Formula; Symmetry; Functional; Result
CaBi2O6; P-31m; LDA; "cell volume V 127.6 Å³; number of formula units Z 1"
Cd6S3SeTe2; P3m1; PET-OMAD-S (machine-learned potential); "conventional cell volume (Z = 1) 339.3 Å³; volume per atom 28.28 Å³"
MnFeZn; I4mm; r2SCAN; unit cell volume (Z = 2) 79.86 Å³
Ta2O4(CO3); P2/m; r2SCAN; "unit cell volume (Z = 2) 252.2 Å³; volume per atom 12.61 Å³"
Al5P4As; R3m; PET-OMat-S (machine-learned potential); "cell volume V (hexagonal axes) 641.7 Å³; number of formula units Z 3"
Hf2GeAs3; P-4m2; PBEsol; "unit cell volume 108.9 Å³; number of atoms in the cell 6"
AlIn2GaP4; P-42m; r2SCAN; "unit cell volume 183.1 Å³; number of formula units Z 1"
Tl2CdSiTe4; I-42m; HSEsol; "unit cell volume 490.7 Å³; number of formula units Z 2; volume per atom 30.67 Å³"
MnNi4Ga3; R-3m; HSE03; conventional cell volume (hexagonal axes, 24 atoms) 293.3 Å³
Pb6S5Te; P2/m; PBE; volume of the conventional unit cell (12 atoms) 341.0 Å³
InGa3N3Sb; Pm; PET-OMat-S (machine-learned potential); unit-cell volume (8 atoms) 148.4 Å³
SbReVO6; P2_1; PBE+U; "unit cell volume 245.0 Å³; number of formula units Z 2"